Computed values

Crystal	Symmetry	Theory	Result
MnSe2	Cmce	r2SCAN+rVV10	unit cell volume 256.9 Å³; number of formula units Z 4
monoclinic Mg1 Pb1 Se5 Sn3	Cm	DFT (r2SCAN)	unit cell volume 535.1 Å³; number of formula units Z 2; volume per atom 26.75 Å³
tetragonal Cu2 Li5 Ni1 Sn3	I-4m2	DFT (r2SCAN)	cell volume V 348.9 Å³; number of atoms in the cell 22; volume per atom 15.86 Å³
rhombohedral C4 Ti3 W1	R-3m	DFT (r2SCAN)	unit-cell volume (hexagonal axes, 24 atoms) 244.0 Å³
tetragonal Hf1 O6 Ru1 Sr2	P4/mbm	DFT (PBE)	volume of the unit cell 262.6 Å³; number of formula units Z 2
tetragonal Ag1 Al1 Ge1 S4	I-4	PET-OMAD-S+D3(BJ) (machine-learned potential)	unit cell volume (14 atoms) 290.4 Å³
trigonal As2 Bi1 La3	P-3m1	DFT (PBEsol)	unit cell volume (6 atoms) 183.4 Å³
half-Heusler TaIrSn	-	AM05	unit cell volume 233.6 Å³; number of formula units Z 4
tetragonal Ga2 Mg1 Sr1 Zn1	I-4m2	hybrid DFT (HSE06)	unit-cell volume 224.9 Å³; number of formula units Z 2
3R-MoSe2	R3m	DFT (LDA)	volume of the conventional unit cell (hexagonal axes) 173.5 Å³; number of formula units Z 3
antifluorite Rb2O	-	optB88-vdW	cell volume (12 atoms) 307.9 Å³; volume per atom 25.66 Å³
orthorhombic In2 N5 Sc3	Immm	MACE-MPA-0 (machine-learned potential)	cell volume V 241.6 Å³; number of formula units Z 2
orthorhombic Al1 Ca1 Pt2 Sr1	Imm2	PET-MAD-S 1.6 (machine-learned potential)	unit cell volume (Z = 2) 226.3 Å³; volume per atom 22.63 Å³
tetragonal Mg1 Se3 Zn2	P-4m2	PET-OMAD-S (machine-learned potential)	conventional cell volume 282.8 Å³; number of atoms in the cell 12
cubic Ag3 As1 O4	P-43n	DFT (PBEsol)	unit-cell volume 226.3 Å³; number of formula units Z 2
sillenite Bi12GeO20	-	r2SCAN+D3	cell volume V (Z = 2) 1038 Å³